Computed values

tetragonal WMoRe$_{2}$ (P4/mmm) by PBE -> unit cell volume 62.00 Å³, number of formula units Z 1
orthorhombic terbium manganite by r2SCAN0 -> unit cell volume (20 atoms) 224.8 Å³
monoclinic MgGeI$_{4}$ (C2/m) by HSE06+D3 -> volume of the conventional unit cell 397.9 Å³, number of formula units Z 2
trigonal LaHfNbO$_{6}$ (P312) by MACE-MPA-0 (machine-learned potential) -> volume of the conventional unit cell 131.7 Å³, number of formula units Z 1
triclinic K$_{11}$Pt$_{4}$(HSO$_{3}$)$_{4}$(SO$_{3}$)$_{4}$Br$_{2}$Cl$_{7}$ (P1) by r2SCAN -> volume of the conventional unit cell 1147 Å³, number of formula units Z 1, volume per atom 19.11 Å³
tetragonal CaSiP$_{2}$ (I$\bar{4}$2d) by r2SCAN+rVV10 -> unit cell volume (Z = 4) 341.6 Å³
Nd2CF2 (P-3m1) by rev-vdW-DF2 -> unit cell volume (Z = 1) 83.90 Å³
rhombohedral Al$_{4}$P$_{3}$Bi (R3m) by r2SCAN-L -> unit cell volume (hexagonal axes, 24 atoms) 546.9 Å³